Ca2PdF6 (Cmce, orthorhombic), p-type carriers / r2SCAN + spin-orbit coupling (remark: The undoped crystal's own electrons and holes change the coefficient by 10 μV/K or more up to 10¹⁸ per cm³ at 900 K, and the second set's often at heavier doping and lower temperature too. Those values hang on the gap, and on giving electrons and holes the same relaxation time. r2SCAN usually makes a gap too narrow. HSE06 gives these bands a gap of 3.76 eV; The holes are so heavy that they may hop rather than move in bands, which the calculation assumes) / Seebeck coefficient (1e+18 cm⁻³ doping, 600 K) 830 μV K⁻¹ / Seebeck coefficient (1e+19 cm⁻³ doping, 600 K) 632 μV K⁻¹ / Seebeck coefficient (1e+20 cm⁻³ doping, 600 K) 433 μV K⁻¹ / Seebeck coefficient (1e+21 cm⁻³ doping, 600 K) 230 μV K⁻¹
InSiTe3 (P-31m, trigonal), free carriers (electrons) / r2SCAN + spin-orbit coupling (remark: The undoped crystal's own electrons and holes change the coefficient by 10 μV/K or more up to 10¹⁸ per cm³ at 600 K and up to 10¹⁹ at 900 K, and the second set's often at heavier doping and lower temperature too. Those values hang on the gap, and on giving electrons and holes the same relaxation time. r2SCAN usually makes a gap too narrow. HSE06 gives these bands a gap of 0.81 eV) / Seebeck coefficient (1e+18 cm⁻³ doping, 600 K) -517 μV K⁻¹ / Seebeck coefficient (1e+19 cm⁻³ doping, 600 K) -371 μV K⁻¹ / Seebeck coefficient (1e+20 cm⁻³ doping, 600 K) -186 μV K⁻¹ / Seebeck coefficient (1e+21 cm⁻³ doping, 600 K) -60 μV K⁻¹
BaBiO2Cl (Cmcm, orthorhombic), p-type carriers / r2SCAN + spin-orbit coupling / Seebeck coefficient (1e+18 cm⁻³ doping, 600 K) 734 μV K⁻¹ / Seebeck coefficient (1e+19 cm⁻³ doping, 600 K) 536 μV K⁻¹ / Seebeck coefficient (1e+20 cm⁻³ doping, 600 K) 337 μV K⁻¹ / Seebeck coefficient (1e+21 cm⁻³ doping, 600 K) 138 μV K⁻¹
tribarium tungstate (C2/m, monoclinic), p-type carriers / r2SCAN + spin-orbit coupling / Seebeck coefficient (1e+18 cm⁻³ doping, 600 K) 700 μV K⁻¹ / Seebeck coefficient (1e+19 cm⁻³ doping, 600 K) 503 μV K⁻¹ / Seebeck coefficient (1e+20 cm⁻³ doping, 600 K) 309 μV K⁻¹ / Seebeck coefficient (1e+21 cm⁻³ doping, 600 K) 149 μV K⁻¹
rucklidgeite (PbBi2Te4), free carriers (electrons) / HSE06 + spin-orbit coupling / Seebeck coefficient (1e+18 cm⁻³ doping, 600 K) 12 μV K⁻¹ / Seebeck coefficient (1e+19 cm⁻³ doping, 600 K) -81 μV K⁻¹ / Seebeck coefficient (1e+20 cm⁻³ doping, 600 K) -73 μV K⁻¹
SrSm2Al2O7 (I4/mmm), electrons / HSE06 / Seebeck coefficient (1e+18 cm⁻³ doping, 600 K) -515 μV K⁻¹ / Seebeck coefficient (1e+19 cm⁻³ doping, 600 K) -319 μV K⁻¹ / Seebeck coefficient (1e+20 cm⁻³ doping, 600 K) -141 μV K⁻¹ / Seebeck coefficient (1e+21 cm⁻³ doping, 600 K) -37 μV K⁻¹
BaNb4O11 (P6_322, hexagonal), free carriers (electrons) / HSE06 + spin-orbit coupling / Seebeck coefficient (1e+18 cm⁻³ doping, 600 K) -750 μV K⁻¹ / Seebeck coefficient (1e+19 cm⁻³ doping, 600 K) -552 μV K⁻¹ / Seebeck coefficient (1e+20 cm⁻³ doping, 600 K) -356 μV K⁻¹ / Seebeck coefficient (1e+21 cm⁻³ doping, 600 K) -170 μV K⁻¹
olivine-type Mg2GeS4, free carriers (electrons) / HSE06 + spin-orbit coupling / Seebeck coefficient (1e+18 cm⁻³ doping, 600 K) -591 μV K⁻¹ / Seebeck coefficient (1e+19 cm⁻³ doping, 600 K) -394 μV K⁻¹ / Seebeck coefficient (1e+20 cm⁻³ doping, 600 K) -208 μV K⁻¹ / Seebeck coefficient (1e+21 cm⁻³ doping, 600 K) -63 μV K⁻¹
Na3LiP2O7 (C2221), holes / r2SCAN + spin-orbit coupling (remark: The holes are so heavy that they may hop rather than move in bands, which the calculation assumes) / Seebeck coefficient (1e+18 cm⁻³ doping, 600 K) 820 μV K⁻¹ / Seebeck coefficient (1e+19 cm⁻³ doping, 600 K) 622 μV K⁻¹ / Seebeck coefficient (1e+20 cm⁻³ doping, 600 K) 424 μV K⁻¹ / Seebeck coefficient (1e+21 cm⁻³ doping, 600 K) 228 μV K⁻¹
orthorhombic lanthanum rhodium oxide, p-type carriers / HSE06 + spin-orbit coupling / Seebeck coefficient (1e+18 cm⁻³ doping, 600 K) 713 μV K⁻¹ / Seebeck coefficient (1e+19 cm⁻³ doping, 600 K) 515 μV K⁻¹ / Seebeck coefficient (1e+20 cm⁻³ doping, 600 K) 321 μV K⁻¹ / Seebeck coefficient (1e+21 cm⁻³ doping, 600 K) 155 μV K⁻¹
Al2GeO (I-42d), holes / r2SCAN + spin-orbit coupling (remark: The undoped crystal's own electrons and holes change the coefficient by 10 μV/K or more up to 10²⁰ per cm³ at 300 K, up to 10²¹ at 600 K and up to 10²¹ at 900 K, and the second set's often at heavier doping and lower temperature too. Those values hang on the overlap, and on giving electrons and holes the same relaxation time. r2SCAN can close a real gap. HSE06 gives these bands no gap) / Seebeck coefficient (1e+18 cm⁻³ doping, 600 K) 16 μV K⁻¹ / Seebeck coefficient (1e+19 cm⁻³ doping, 600 K) 16 μV K⁻¹ / Seebeck coefficient (1e+20 cm⁻³ doping, 600 K) 22 μV K⁻¹ / Seebeck coefficient (1e+21 cm⁻³ doping, 600 K) 40 μV K⁻¹
CdGaSbTe (R3m, rhombohedral), p-type carriers / r2SCAN + spin-orbit coupling (remark: The undoped crystal's own electrons and holes change the coefficient by 10 μV/K or more up to 10¹⁸ per cm³ at 300 K, up to 10¹⁹ at 600 K and up to 10¹⁹ at 900 K, and the second set's often at heavier doping and lower temperature too. Those values, of which some even have their sign reversed, hang on the gap, and on giving electrons and holes the same relaxation time. r2SCAN usually makes a gap too narrow. HSE06 gives these bands a gap of 0.41 eV) / Seebeck coefficient (1e+18 cm⁻³ doping, 600 K) -35 μV K⁻¹ / Seebeck coefficient (1e+19 cm⁻³ doping, 600 K) 249 μV K⁻¹ / Seebeck coefficient (1e+20 cm⁻³ doping, 600 K) 145 μV K⁻¹ / Seebeck coefficient (1e+21 cm⁻³ doping, 600 K) 51 μV K⁻¹